InZnMo4C2 [#187] / PET-MAD-S 1.6 (machine-learned potential) / min. optical phonon freq. at Γ (imag. as negative): 65.33 cm-1
NaMg3Al6Si6O31B3H4 [#160] / r2SCAN meta-GGA / energy separation ΔE to the next valence band: 0.15 eV
YRbTe2 [#166] / DFT (PBEsol) / electron effective mass m*: 0.45 mₑ
RhCa3 [#62] / r2SCAN meta-GGA / Vzz at the Rh nucleus: 3.95 ×10²¹ V/m² / (Vxx − Vyy)/Vzz at the Rh site: 0.21
AuLa4O7 [#12] / r2SCAN meta-GGA / bulk modulus K: 118 GPa
Fe3Rh2Pt3 [Immm] / r2SCAN meta-GGA / formation energy from the elements: -0.24 eV per atom
Ti4GeSb2 [#140] / r2SCAN meta-GGA (remark: metallic, and in good metals electrons carry most of the heat) / B/G ratio: 1.61 / compressional wave velocity: 5.11 km s⁻¹ / transverse sound velocity: 2.98 km s⁻¹ / average elastic wave velocity vm: 3.31 km s⁻¹ / θD: 369 K / κ_min: 0.86 W/(m·K)
SnMgGeO5 [#15] / r²SCAN with spin–orbit coupling / valence-band spin splitting Δv: 0.00 meV / spin-splitting coefficient αVB: 0.00 eV Å / conduction-band spin splitting: 0.00 meV / spin-splitting strength α in the conduction band: 0.00 eV Å
CdSn0.75Ge0.25As2 [#122], configurationally random alloy / r²SCAN+rVV10 / volume: 27.2 Å3/atom
ScSr2AsO6 [#225] / r2SCAN meta-GGA / B/G ratio: 1.52 / compressional wave velocity: 7.70 km s⁻¹ / transverse sound velocity: 4.56 km s⁻¹ / average elastic wave velocity vm: 5.05 km s⁻¹ / θD: 658 K / κ_min: 1.8 W/(m·K)
ordered Cs0.5Rb0.5LiSnS2 [#8] / r2SCAN meta-GGA (remark: without LO-TO splitting) / highest phonon wavenumber at q = 0 (without LO–TO splitting): 445 cm-1
ZnAg2F5 [#9] / r²SCAN and HSE06 (remark: has imaginary modes) / high-frequency dielectric constant: 6.27 / optical refractive index: 2.50 / birefringence: 1.175 / electronic zero-frequency reflectivity R(0): 0.184 / optical polarizability: 16.5 Å³ per formula unit / frequency of the highest polar LO mode: 517 cm-1